Calculated properties

According to r²SCAN, Ni2PdPt8 in C2/m has a mean Bader charge (Ni) of 0.54 e, a mean Bader charge (Pd) of 0.14 e and a mean Bader charge (Pt) of -0.15 e. According to r²SCAN, Na₂HF in #166 has a mean Bader charge (Na) of 0.86 e, a mean Bader charge (H) of -0.81 e and a mean Bader charge (F) of -0.91 e. According to r2SCAN+rVV10, Ca₂Zn₂I in #194 has a mean Bader charge (Ca) of 1.40 e, a mean Bader charge (Zn) of -0.94 e and a mean Bader charge (I) of -0.93 e. According to r²SCAN, SrRhF6 in Fm-3m has a mean Bader charge (Rh) of 2.09 e and a mean Bader charge (F) of -0.64 e. According to r²SCAN, ScSn in #62 has a mean Bader charge (Sc) of 1.43 e and a mean Bader charge (Sn) of -1.43 e. According to r²SCAN, ordered MnCo₂Ge₀.₇₅Si₀.₂₅ in #166 has a mean Bader charge (Mn) of 0.60 e, a mean Bader charge (Co) of -0.29 e, a mean Bader charge (Ge) of -0.08 e and a mean Bader charge (Si) of 0.13 e. At the r²SCAN level, double perovskite Ba₂TmSbO₆ shows a mean Bader charge (Ba) of 1.58 e, a mean Bader charge (Tm) of 2.19 e, a mean Bader charge (Sb) of 3.05 e and a mean Bader charge (O) of -1.40 e. According to r2SCAN+rVV10, Cs2PbO2 in P-1 has a mean Bader charge (Cs) of 0.79 e, a mean Bader charge (Pb) of 1.00 e and a mean Bader charge (O) of -1.29 e. According to r2SCAN+U, AgZnCo₂F₈ in #65 has a mean Bader charge (Ag) of 1.25 e, a mean Bader charge (Zn) of 1.54 e, a mean Bader charge (Co) of 1.59 e and a mean Bader charge (F) of -0.75 e. At the r²SCAN level, LaPtGa in #62 shows a mean Bader charge (La) of 1.50 e, a mean Bader charge (Pt) of -1.58 e and a mean Bader charge (Ga) of 0.08 e. At the r²SCAN level, Sc₄Pt₂Zn₃ in #164 shows a mean Bader charge (Sc) of 1.55 e, a mean Bader charge (Pt) of -2.20 e and a mean Bader charge (Zn) of -0.60 e. According to r²SCAN, Nb₂AuZn in #11 has a mean Bader charge (Nb) of 0.68 e, a mean Bader charge (Au) of -1.15 e and a mean Bader charge (Zn) of -0.21 e. At the r²SCAN level, Sc₃CuAg₂ in #123 shows a mean Bader charge (Sc) of 1.52 e, a mean Bader charge (Cu) of -1.57 e and a mean Bader charge (Ag) of -1.50 e. According to r2SCAN+rVV10, Ba₂YAg₅Se₆ in #12 has a mean Bader charge (Ag) of 0.25 e, a mean Bader charge (Ba) of 1.45 e, a mean Bader charge (Y) of 1.97 e and a mean Bader charge (Se) of -1.02 e. According to r2SCAN+rVV10, AgBSe₂ in #4 has a mean Bader charge (Ag) of 0.32 e, a mean Bader charge (B) of 0.80 e and a mean Bader charge (Se) of -0.56 e. At the r2SCAN+rVV10 level, SrPdBi2 in P4/nmm shows a mean Bader charge (Sr) of 1.37 e, a mean Bader charge (Pd) of -0.61 e and a mean Bader charge (Bi) of -0.38 e. At the r²SCAN level, La₂Ni₃RuSi₄ in #115 shows a mean Bader charge (La) of 1.52 e, a mean Bader charge (Ni) of -0.65 e, a mean Bader charge (Ru) of -1.02 e and a mean Bader charge (Si) of -0.02 e. According to r²SCAN, BaMg₄Au in #51 has a mean Bader charge (Ba) of 1.05 e, a mean Bader charge (Mg) of 0.73 e and a mean Bader charge (Au) of -3.96 e. According to r²SCAN, V4Fe4Ir5 in I4/m has a mean Bader charge (V) of 1.16 e, a mean Bader charge (Fe) of 0.15 e and a mean Bader charge (Ir) of -1.05 e. According to r²SCAN, NaCuSe₃ in #15 has a mean Bader charge (Na) of 0.88 e, a mean Bader charge (Cu) of 0.44 e and a mean Bader charge (Se) of -0.44 e. At the r²SCAN level, Hf₂Al₃Ge₃ in #115 shows a mean Bader charge (Hf) of 1.24 e, a mean Bader charge (Al) of 0.51 e and a mean Bader charge (Ge) of -1.33 e. According to r²SCAN, ScNiZn₂ in #216 has a mean Bader charge (Sc) of 1.48 e, a mean Bader charge (Ni) of -0.86 e and a mean Bader charge (Zn) of -0.31 e. According to r²SCAN, CrAu14Ge in Amm2 has a mean Bader charge (Cr) of 0.99 e, a mean Bader charge (Au) of -0.09 e and a mean Bader charge (Ge) of 0.31 e. At the r2SCAN+U level, MgCo2SbO6 in R3 shows a mean Bader charge (Mg) of 1.77 e, a mean Bader charge (Co) of 1.46 e, a mean Bader charge (Sb) of 3.03 e and a mean Bader charge (O) of -1.29 e. At the r²SCAN level, LaAu₂Al in #166 shows a mean Bader charge (La) of 1.69 e, a mean Bader charge (Au) of -1.63 e and a mean Bader charge (Al) of 1.58 e. At the r²SCAN level, Co3Pt in Cmmm shows a mean Bader charge (Co) of 0.26 e and a mean Bader charge (Pt) of -0.79 e. At the r2SCAN+rVV10 level, Ru2BrCl5 in Pmmn shows a mean Bader charge (Ru) of 1.08 e, a mean Bader charge (Br) of -0.23 e and a mean Bader charge (Cl) of -0.39 e. According to r2SCAN+rVV10, C₁₆H₁₁FO₄ in #2 has a mean Bader charge (C) of 0.25 e, a mean Bader charge (H) of 0.13 e, a mean Bader charge (O) of -1.18 e and a mean Bader charge (F) of -0.70 e. At the r²SCAN level, La₄RuSn₃ in #25 shows a mean Bader charge (La) of 1.23 e, a mean Bader charge (Ru) of -1.24 e and a mean Bader charge (Sn) of -1.23 e. At the r²SCAN level, LaYCo₂ in #38 shows a mean Bader charge (La) of 1.16 e, a mean Bader charge (Y) of 1.43 e and a mean Bader charge (Co) of -1.30 e. At the r2SCAN+U level, Ba₂MgPuO₆ in #225 shows a mean Bader charge (Ba) of 1.59 e, a mean Bader charge (Mg) of 1.76 e, a mean Bader charge (Pu) of 2.60 e and a mean Bader charge (O) of -1.26 e. According to r²SCAN, GaAl₈ in #139 has a mean Bader charge (Ga) of -0.85 e and a mean Bader charge (Al) of 0.11 e.